Ti2MoPt (P4/mmm) | r2SCAN | real part of the dielectric function at 633 nm -9.3 | optical dielectric constant (imaginary part, 633 nm) 39
Li2Cd5O5 (C2/m) | r2SCAN | real part of the dielectric function at 633 nm 5.7 | optical dielectric constant (imaginary part, 633 nm) 1.2
CaLa2Pd3 (P4/mmm) | r2SCAN | real part of the dielectric function at 633 nm -2.4 | optical dielectric constant (imaginary part, 633 nm) 17
Ca2Ni3PtP4 (P-4m2) | r2SCAN | real part of the dielectric function at 633 nm -6.3 | optical dielectric constant (imaginary part, 633 nm) 14
Zr3NiN (Cmcm) | r2SCAN | real part of the dielectric function at 633 nm -4.6 | optical dielectric constant (imaginary part, 633 nm) 23
LuMnSi (Pnma) | r2SCAN | real part of the dielectric function at 633 nm 2.4 | optical dielectric constant (imaginary part, 633 nm) 15
SrCu4Zn9 (I4/mcm) | r2SCAN | real part of the dielectric function at 633 nm -10 | optical dielectric constant (imaginary part, 633 nm) 16
ZrPtAu (I4mm) | r2SCAN | real part of the dielectric function at 633 nm 13 | optical dielectric constant (imaginary part, 633 nm) 11
Sr2Pt3GaSi4 (P-4m2) | r2SCAN | real part of the dielectric function at 633 nm -6.3 | optical dielectric constant (imaginary part, 633 nm) 12
TiMo3N4 (Pm-3m) | r2SCAN | real part of the dielectric function at 633 nm -22 | optical dielectric constant (imaginary part, 633 nm) 19
Fe4Rh5 (I4/mmm) | r2SCAN | real part of the dielectric function at 633 nm -6.7 | optical dielectric constant (imaginary part, 633 nm) 35
Cu3Al (P63/mmc) | r2SCAN | real part of the dielectric function at 633 nm -13 | optical dielectric constant (imaginary part, 633 nm) 4.5
Ni4ZnGa (C2/m) | r2SCAN | real part of the dielectric function at 633 nm -7.0 | optical dielectric constant (imaginary part, 633 nm) 14
La2CuAg3 (Fmmm) | r2SCAN | real part of the dielectric function at 633 nm -8.9 | optical dielectric constant (imaginary part, 633 nm) 7.4
YRh4B (P6/mmm) | r2SCAN | real part of the dielectric function at 633 nm -7.2 | optical dielectric constant (imaginary part, 633 nm) 24
Zr2Pd2Ga3 (C2/m) | r2SCAN | real part of the dielectric function at 633 nm -0.04 | optical dielectric constant (imaginary part, 633 nm) 27
La3Pd7B2 (R-3m) | r2SCAN | real part of the dielectric function at 633 nm -0.75 | optical dielectric constant (imaginary part, 633 nm) 19
Mg2Rh3Al (Cmmm) | r2SCAN | real part of the dielectric function at 633 nm -3.7 | optical dielectric constant (imaginary part, 633 nm) 14
Mg4Pd15Te (P4/mmm) | r2SCAN | real part of the dielectric function at 633 nm -5.1 | optical dielectric constant (imaginary part, 633 nm) 20
La2CuZn3 (Pmm2) | r2SCAN | real part of the dielectric function at 633 nm -9.8 | optical dielectric constant (imaginary part, 633 nm) 14
Nb4MoRu (P4/mmm) | r2SCAN | real part of the dielectric function at 633 nm -0.85 | optical dielectric constant (imaginary part, 633 nm) 34
Zr3Cu2Zn (Cmmm) | r2SCAN | real part of the dielectric function at 633 nm -0.11 | optical dielectric constant (imaginary part, 633 nm) 19
Zr2Fe3Ir (R-3m) | r2SCAN | real part of the dielectric function at 633 nm -3.1 | optical dielectric constant (imaginary part, 633 nm) 28
Tb4PdGa12 (Im-3m) | r2SCAN | real part of the dielectric function at 633 nm -3.8 | optical dielectric constant (imaginary part, 633 nm) 28